Calculated properties

- Sc4SbSe2 (#63): r²SCAN spectral extent of optical hyperbolicity 0.00 eV, average interband ε₂ between 800 and 2500 nm 27
- Cu3MgCa3 (#63): r²SCAN spectral extent of optical hyperbolicity 0.00 eV, average interband ε₂ between 800 and 2500 nm 35